DFT results

r²SCAN run on BaSr2RhIn (P4/mmm) finished: EFG asymmetry parameter η at the Rh site = 0.00, principal EFG component V_zz at the In site = -26.7 ×10²¹ V/m², EFG asymmetry parameter η at the In site = 0.00, magnitude of C_Q(In) = 499 MHz, highest-frequency In NQR line = 83.1 MHz
r²SCAN run on B2BaCa2Pt7 (#166) finished: EFG asymmetry parameter η at the B site = 0.00
r²SCAN run on CoNi2Pt (I4/mmm) finished: EFG asymmetry parameter η at the Co site = 0.00, principal EFG component V_zz at the Ni site = -2.42 ×10²¹ V/m², EFG asymmetry parameter η at the Ni site = 0.00
r2SCAN+U run on Sr4NiSb3O12 (Im-3m) finished: EFG asymmetry parameter η at the Sb site = 0.00, magnitude of C_Q(Sb) = 232 MHz, highest-frequency Sb NQR line = 69.7 MHz
r²SCAN run on FeRuTiV (#99) finished: EFG asymmetry parameter η at the Fe site = 0.00, principal EFG component V_zz at the Ru site = 1.69 ×10²¹ V/m², EFG asymmetry parameter η at the Ru site = 0.00, magnitude of C_Q(Ru) = 18.8 MHz, highest-frequency Ru NQR line = 5.64 MHz
r²SCAN run on Ti4FeIr (P4/mmm) finished: EFG asymmetry parameter η at the Fe site = 0.00
r2SCAN+U run on ScMoF6 (Fm-3m) finished: EFG asymmetry parameter η at the F site = 0.00
r²SCAN run on Hf2PtAl3 (R-3m) finished: EFG asymmetry parameter η at the Hf site = 0.00, principal EFG component V_zz at the Al site = -0.92 ×10²¹ V/m², magnitude of C_Q(Al) = 3.27 MHz, highest-frequency Al NQR line = 0.884 MHz
r²SCAN run on LaPd2PtSi (#99) finished: EFG asymmetry parameter η at the La site = 0.00, principal EFG component V_zz at the Pd site = 2.66 ×10²¹ V/m²
r2SCAN+U run on cubic spinel CdCr2O4 finished: EFG asymmetry parameter η at the O site = 0.00, magnitude of C_Q(O) = 0.338 MHz, highest-frequency O NQR line = 0.101 MHz
r²SCAN run on HfOs2 (#194) finished: EFG asymmetry parameter η at the Hf site = 0.00
r²SCAN run on BPdPt (#10) finished: EFG asymmetry parameter η at the Pd site = 1, magnitude of C_Q(Pd) = 91.5 MHz, highest-frequency Pd NQR line = 24.2 MHz
r²SCAN run on Fe4Ir3Ru (#139) finished: EFG asymmetry parameter η at the Fe site = 0.98, principal EFG component V_zz at the Ru site = 0.10 ×10²¹ V/m², EFG asymmetry parameter η at the Ru site = 0.00, magnitude of C_Q(Ru) = 1.16 MHz, highest-frequency Ru NQR line = 0.348 MHz
r²SCAN run on As2IrTh2 (#194) finished: EFG asymmetry parameter η at the Th site = 0.00
r²SCAN run on La12Si6Sn (#204) finished: EFG asymmetry parameter η at the Si site = 0.07
r²SCAN run on Al2PtRu (#123) finished: EFG asymmetry parameter η at the Ru site = 0.00, principal EFG component V_zz at the Al site = 0.99 ×10²¹ V/m², EFG asymmetry parameter η at the Al site = 0.66
r²SCAN run on LiLa2Al3 (R-3m) finished: EFG asymmetry parameter η at the Al site = 0.20, magnitude of C_Q(Al) = 6.75 MHz, highest-frequency Al NQR line = 2.01 MHz
r²SCAN run on ordered Ba0.125Sr0.375Ca0.5 (#31) finished: EFG asymmetry parameter η at the Ba site = 0.99
r2SCAN+U run on Br6LiNpRb (#163) finished: EFG asymmetry parameter η at the Br site = 0.60, magnitude of C_Q(Br) = 80.6 MHz, highest-frequency Br NQR line = 42.7 MHz
r²SCAN run on Rb2LiCuCl6 (Fm-3m) finished: EFG asymmetry parameter η at the Cu site = 0.00, magnitude of C_Q(Cu) = 0.552 MHz, highest-frequency Cu NQR line = 0.276 MHz, principal EFG component V_zz at the Cl site = 18.8 ×10²¹ V/m², EFG asymmetry parameter η at the Cl site = 0.00, magnitude of C_Q(Cl) = 37.2 MHz
r2SCAN+rVV10 run on SrRu4Bi12 (Im-3) finished: EFG asymmetry parameter η at the Bi site = 0.28, magnitude of C_Q(Bi) = 457 MHz, highest-frequency Bi NQR line = 75.7 MHz
r²SCAN run on CsF6IrTl (#149) finished: EFG asymmetry parameter η at the Cs site = 0.00, principal EFG component V_zz at the Tl site = 11.3 ×10²¹ V/m², EFG asymmetry parameter η at the Tl site = 0.00
r²SCAN run on Hg2Th (#194) finished: EFG asymmetry parameter η at the Th site = 0.00
r²SCAN run on Cs2YbFe(CN)6 (Fm-3m) finished: EFG asymmetry parameter η at the N site = 0.00, magnitude of C_Q(N) = 2.97 MHz, highest-frequency N NQR line = 2.23 MHz